Calculated properties

Formula  Symmetry  Method  Result
orthorhombic AuTiB  No. 63  DFT-r2SCAN  cell volume (12 atoms) 151.2 Å³
IrIn2  Fddd  DFT-r2SCAN  cell volume (48 atoms) 959.0 Å³
orthorhombic ordered K$_{0.5}$Rb$_{0.5}$O  No. 44  DFT-HSE06  cell volume (8 atoms) 168.8 Å³
trigonal Al$_{2}$Ga$_{4}$As$_{3}$Sb$_{3}$  No. 156  DFT-PBEsol  cell volume 309.5 Å³; number of atoms in the cell 12
K2TaNbS6  P4/mmm  DFT (LDA)  cell volume (10 atoms) 217.8 Å³
tetragonal LaCeSb$_{2}$Te$_{2}$  No. 99  PET-OMat-S (machine-learned potential)  cell volume (6 atoms) 183.5 Å³
hexagonal Cs$_{2}$Te$_{2}$  No. 194  r²SCAN+rVV10  cell volume 400.3 Å³; number of formula units Z 2; volume per atom 50.04 Å³
orthorhombic Al$_{4}$CoRu$_{3}$  No. 65  r²SCAN-L  cell volume 206.8 Å³; number of formula units Z 2; volume per atom 12.93 Å³